Computed values

We ran HSE12 on hexagonal MgCdCu₃Al (space group P6₃mc, no. 186) and found that its calculated band-gap energy is 0.00 eV.
We ran HSE06 hybrid DFT on NbCoNiAl (space group F-43m) (at 6 GPa) and found that its magnetization M is 0.62 μ_B/atom.
We ran r²SCAN+rVV10 on monoclinic TlAgI₃ (space group P2₁/m, no. 11) and found that its EFG V_zz (Tl) is -8.99 ×10²¹ V/m², its quadrupole asymmetry parameter for thallium is 0.20, its EFG V_zz (Ag) is 2.47 ×10²¹ V/m² and its quadrupole asymmetry parameter for silver is 0.74.
We ran DFT (PBEsol) on monoclinic Rb₂SnCl₂I₄ (space group C2/m, no. 12) and found that its wavenumber of the lowest-lying optical phonon at the Brillouin zone centre (negative if imaginary) is -25.06 cm^-1.
We ran r²SCAN with spin–orbit coupling on tetragonal AgZn₂GaSe₄ (space group I4̄2m, no. 121) and found that its Seebeck coefficient at zero doping and T = 900 K is -519 μV/K.
When L10 AuCu is calculated with HSE06 hybrid DFT, the average DOS within approximately ±0.4 eV of the Fermi level is 0.239 states/eV per atom.
We ran HSE06 with spin–orbit coupling on valence-band holes in tetragonal CuAuGa₂S₄ (space group I4̄, no. 82) and found that its maximum power factor per unit relaxation time (PF/τ) at 300 K is 14 ×10¹⁰ W/(m K² s), its maximum power factor per unit relaxation time (PF/τ) at 600 K is 40 ×10¹⁰ W/(m K² s) and its maximum power factor per unit relaxation time (PF/τ) at 900 K is 60 ×10¹⁰ W/(m K² s).
When tetragonal CuAlSe₂(110) on cubic NaCl(110) is calculated with r²SCAN+rVV10, the W_sep is 0.687 J/m^2, the shortest nearest-neighbor distance across the interface is 2.30 Å and the potential step due to the interface dipole is 1.84 eV.
When free carriers (electrons) in monoclinic Y₂Ge₂O₇ (space group C2/m, no. 12) is calculated with r²SCAN with spin–orbit coupling, the maximum power factor per unit relaxation time (PF/τ) at 300 K is 2.8 ×10¹⁰ W/(m K² s), the maximum power factor per unit relaxation time (PF/τ) at 600 K is 7.7 ×10¹⁰ W/(m K² s) and the maximum power factor per unit relaxation time (PF/τ) at 900 K is 14 ×10¹⁰ W/(m K² s).
When rhombohedral LaPdAgIn (space group R3m, no. 160) is calculated with r2SCAN meta-GGA, the EFG V_zz (La) is -4.04 ×10²¹ V/m², the quadrupole asymmetry parameter for lanthanum is 0.00, the La quadrupolar coupling magnitude is 20.1 MHz, the La NQR frequency ν_NQR (highest line) is 4.31 MHz, the EFG V_zz (Pd) is 14.2 ×10²¹ V/m² and the quadrupole asymmetry parameter for palladium is 0.00.
We ran r²SCAN+U on monoclinic Cs₂UBr₄F₂ (space group C2/m, no. 12) and found that its distance to the convex hull is 25 meV atom⁻¹ and its calculated density is 4.64 g/cm^3.
When Pb incorporated on the Bi sublattice (PbBi) in monoclinic Bi₁₀O₁₂(SeO₄)₃ (space group C2, no. 5) (crystallographic site 4c, frac. coords. [0.24, 0.5, 0.82]) is calculated with HSE06 hybrid DFT (remark: further charges may be stable), the (+2/-1) transition level above the valence band is 1.03 eV and the (+2/-1) transition level below the conduction band is 2.88 eV.
When PuIBrF (space group R3m) is calculated with r²SCAN+rVV10, the effective mass of electrons is 19.00 m_e.
When monoclinic CsRbK₂Sb₂O₅ (space group Cm, no. 8) is calculated with r2SCAN meta-GGA, the electron effective mass along b is 1.4 m_e, the electron effective mass m_e* at 4° from the (001) normal is 2.0 m_e and the effective mass of electrons at an angle of 4° to the crystallographic a axis is 2.3 m_e.
We ran r²SCAN+rVV10 on orthorhombic RuBrF₃ (space group Cmmm, no. 65) and found that its elastic constant C44 is 14.1 GPa, its elastic constant C55 is 10.6 GPa and its elastic constant C66 is 10.6 GPa.
When triclinic Pb₃Yb₄O₁₂ (space group P1̄, no. 2) is calculated with r2SCAN meta-GGA, the distance to the convex hull is 0.0 meV atom⁻¹, the cohesive energy is 4.99 eV per atom, the calculated density is 9.74 g/cm^3 and the formation energy with SOC is -2.305 eV per atom.
When monoclinic Li₅Mg₂Ag₅ (space group C2/m, no. 12) is calculated with r2SCAN meta-GGA, the interband contribution to ε_2 at 3 eV is 3.7 and the interband contribution to ε_2 at 5 eV is 2.6.
We ran r²SCAN shifted to the HSE06 gap on AgAsO3 (space group C2/c) and found that its n (λ = 589 nm, E at 12° to c) is 1.90, its refractive index n along [010] at λ = 589 nm is 2.00 and its refractive index at 589 nm in a direction 23° from the a axis is 2.02.
When tetragonal ScRh₂Sb (space group P4/mmm, no. 123) is calculated with r2SCAN meta-GGA, the interband contribution to ε_2 at 0.5 eV is 43, the interband contribution to ε_2 at 0.75 eV is 32, the interband contribution to ε_2 at 1 eV is 23, the interband contribution to ε_2 at 1.25 eV is 14, the interband contribution to ε_2 at 1.5 eV is 9.3 and the interband contribution to ε_2 at 2 eV is 20.
We ran HSE06 hybrid DFT on tetragonal LaBiOSe₂ (space group P4/nmm, no. 129) and found that its calculated smallest direct band-gap energy E_g,dir is 1.07 eV and its calculated electronic band gap E_g with SOC included is 0.48 eV.
We ran r²SCAN+U on CuNi2SbO6 (space group R3) and found that its magnetization M is 0.00 μ_B/atom.
When a vacancy of Al next to interstitial H in alpha-Al2O3 (space group R-3c) is calculated with PBE0 (remark: v_Al can rearrange into a lower defect), the binding energy E_b (V(Al)′ + Hᵢ• ⇌ (V(Al)–Hᵢ)×, isolated defects minus complex) is 2.30 eV, the binding energy E_b (V(Al)′′ + Hᵢ• ⇌ (V(Al)–Hᵢ)′, isolated defects minus complex) is 2.59 eV and the binding energy E_b (V(Al)′′′ + Hᵢ• ⇌ (V(Al)–Hᵢ)′′, isolated defects minus complex) is 2.72 eV.
We ran r2SCAN meta-GGA on monoclinic AlPO₄ (space group P2₁, no. 4) (biaxially strained by +2.4% in the (001) plane, cell otherwise fixed) (remark: without LO-TO splitting) and found that its ω_max(Γ) is 1265 cm^-1.
When MgHf3Pd12 (space group P4/mmm) is calculated with r2SCAN meta-GGA, the B_0 is 176 GPa.